Simulation summary

* Nb2NiPb2O8 (P2_1/m): PBE+U unit cell volume 442.8 Å³, number of atoms in the cell 26, volume per atom 17.03 Å³
* SnHgNa2 (P6_3/mmc): r²SCAN unit-cell volume 217.3 Å³, number of atoms in the cell 8
* Bi2Hg3S2Cl8 (C2/m): PET-MAD-S 1.6+D3(BJ) (machine-learned potential) unit cell volume (Z = 2) 799.9 Å³
* vanadium digermanide (I4/mmm): LDA conventional cell volume 83.68 Å³, number of atoms in the cell 6
* rock-salt tantalum mononitride: PBEsol cell volume 84.02 Å³, number of formula units Z 4, volume per atom 10.50 Å³
* zinc(II) sulfide (P6_3/mmc): PET-MAD-S 1.6 (machine-learned potential) unit cell volume 77.32 Å³, number of atoms in the cell 4
* As2Te2S (R3m): PBE+D3(BJ) conventional cell volume (hexagonal axes, Z = 3) 361.1 Å³
* Ga5IrZr3 (P-62m): PET-OMat-S (machine-learned potential) volume of the conventional unit cell 159.6 Å³, number of atoms in the cell 9, volume per atom 17.73 Å³
* CuAu-ordered GaInSb2 (P-4m2): PBE cell volume V 132.8 Å³, number of formula units Z 1
* Nb4CsO6 (P4/mmm): r²SCAN volume of the conventional unit cell 147.5 Å³, number of formula units Z 1
* MoTiSr3O8 (R3m): PET-MAD-S 1.6 (machine-learned potential) unit-cell volume (hexagonal axes) 586.8 Å³, number of formula units Z 3
* Hf4N (Pm-3m): PBEsol volume of the unit cell 88.22 Å³, number of atoms in the cell 5
* h-BN (P63/mmc): rev-vdW-DF2 volume of the unit cell 35.86 Å³, number of formula units Z 2
* AlCu2Mo (F-43m): WC conventional cell volume 212.2 Å³, number of atoms in the cell 16
* Ni7Ce2 (P6_3/mmc): r²SCAN volume of the unit cell 501.1 Å³, number of formula units Z 4
* CoNiKSe3 (C222_1): r²SCAN cell volume 575.8 Å³, number of atoms in the cell 24